Computed values

We ran DFT (r2SCAN) on ordered ScIn₀.₅Ga₀.₅S₃ in P6̄m2, No. 187 and found that its volume of the conventional unit cell is 220.4 Å³ and its number of atoms in the cell is 10.

We ran AM05 on BiPt₂Sn in P6̄m2, No. 187 and found that its volume of the conventional unit cell is 84.63 Å³ and its number of atoms in the cell is 4.

We ran DFT (r2SCAN) on CsCuNiP₂ in I4̄m2, No. 119 and found that its volume of the conventional unit cell is 215.8 Å³ and its number of atoms in the cell is 10.

We ran DFT (r2SCAN) on FeGeTa₄ in P4/mcc, No. 124 and found that its volume of the conventional unit cell is 196.0 Å³ and its number of formula units Z is 2.

We ran DFT (r2SCAN) on Cu₂Se₃Si in Cc, No. 9 and found that its volume of the conventional unit cell (Z = 4) is 496.6 Å³ and its volume per atom is 20.69 Å³.

We ran DFT (r2SCAN) on perrierite-type O₂₂Si₄Sr₄Ti₅ in C2/m, No. 12 and found that its volume of the conventional unit cell (70 atoms) is 851.2 Å³.

We ran DFT (r2SCAN) on PRe₃S₃ in R3̄, No. 148 and found that its volume of the conventional unit cell (hexagonal axes, 42 atoms) is 798.4 Å³.

When Ag₂As₂Ba in P4/mmm, No. 123 is calculated with DFT (PBEsol), the volume of the conventional unit cell is 113.7 Å³ and the number of atoms in the cell is 5.